{"compound": "Zr2Ag", "space_group": "I4/mmm", "method": "optB88-vdW", "volume of the unit cell (Z = 2) [Å³]": 127.5, "volume per atom [Å³]": 21.25}
{"compound": "Ag₃ZrSe₄", "space_group": "Pc, No. 7", "method": "PET-OMat-S (machine-learned potential)", "unit-cell volume (Z = 2) [Å³]": 452.6}
{"compound": "Mg₂YLu₂In", "space_group": "P3m1, No. 156", "method": "MACE-MPA-0 (machine-learned potential)", "cell volume (6 atoms) [Å³]": 156.1, "volume per atom [Å³]": 26.02}
{"compound": "germanium(II) chloride (GeCl₂)", "space_group": "Pbcn, No. 60", "method": "rev-vdW-DF2", "cell volume [Å³]": 334.0, "number of formula units Z": 4}
{"compound": "MgCu2-type SrAl2", "space_group": "Fd-3m", "method": "r²SCAN", "volume of the conventional unit cell [Å³]": 563.8, "number of formula units Z": 8, "volume per atom [Å³]": 23.49}
{"compound": "Cs₂PbSnGeTe₄", "space_group": "Cm, No. 8", "method": "HSE06", "cell volume (18 atoms) [Å³]": 707.5}
{"compound": "AgCd₂AlTe₄", "space_group": "I4̄2m, No. 121", "method": "r2SCAN+rVV10", "cell volume (Z = 2) [Å³]": 517.9}
{"compound": "CuNbCl₆", "space_group": "R3̄, No. 148", "method": "r²SCAN", "unit cell volume (hexagonal axes) [Å³]": 541.7, "number of atoms in the cell": 24, "volume per atom [Å³]": 22.57}
{"compound": "Ca₄AsP₁₁", "space_group": "P1, No. 1", "method": "GGA-PBEsol", "cell volume V [Å³]": 336.7, "number of formula units Z": 1}
{"compound": "RuCo4Al5", "space_group": "P4/mmm", "method": "r²SCAN", "volume of the conventional unit cell (Z = 1) [Å³]": 117.0}
{"compound": "BaCoPaO₅", "space_group": "C2/c, No. 15", "method": "r2SCAN+U", "cell volume (32 atoms) [Å³]": 531.2}
{"compound": "LuWN₃", "space_group": "C2/c, No. 15", "method": "r²SCAN", "cell volume [Å³]": 597.6, "number of atoms in the cell": 40}
{"compound": "rutile zinc difluoride", "method": "GGA-PBE", "cell volume V [Å³]": 73.46, "number of formula units Z": 2}
{"compound": "Mg₃La₃Pt₂Pd", "space_group": "P6̄2m, No. 189", "method": "r2SCAN+SOC", "unit cell volume [Å³]": 212.7, "number of atoms in the cell": 9}
{"compound": "BaAg₂Ge₂", "space_group": "I4/mmm, No. 139", "method": "r²SCAN", "volume of the conventional unit cell [Å³]": 229.9, "number of formula units Z": 2}
{"compound": "RbBe₂CrF₈", "space_group": "R3̄, No. 148", "method": "r2SCAN+U", "cell volume V (hexagonal axes, Z = 3) [Å³]": 483.8}
{"compound": "ZrRh₃", "space_group": "R3̄m, No. 166", "method": "PET-OMat-S (machine-learned potential)", "unit-cell volume (hexagonal axes) [Å³]": 184.8, "number of atoms in the cell": 12, "volume per atom [Å³]": 15.40}
{"compound": "ScZrN2", "space_group": "P4/mmm", "method": "r²SCAN", "volume of the unit cell [Å³]": 46.76, "number of atoms in the cell": 4}
{"compound": "Ta₂Te", "space_group": "P4/nmm, No. 129", "method": "vdW-DF3-opt2", "unit cell volume [Å³]": 128.8, "number of formula units Z": 2}
{"compound": "Mg2ZnPb3Se3Te3", "space_group": "P31m", "method": "HISS", "cell volume V [Å³]": 369.2, "number of atoms in the cell": 12}
{"compound": "CdTe3", "space_group": "Im-3m", "method": "r2SCAN+rVV10", "volume of the unit cell (Z = 2) [Å³]": 237.7}
{"compound": "RaSr₂Pb₆As₆", "space_group": "P3̄1m, No. 162", "method": "MS0", "unit cell volume [Å³]": 474.2, "number of formula units Z": 1}
{"compound": "BaVF₆", "space_group": "P1̄, No. 2", "method": "r2SCAN+U", "cell volume [Å³]": 111.1, "number of formula units Z": 1}
{"compound": "ZrSi₂O₆", "space_group": "C222, No. 21", "method": "GGA-PBEsol", "volume of the conventional unit cell [Å³]": 308.7, "number of atoms in the cell": 18, "volume per atom [Å³]": 17.15}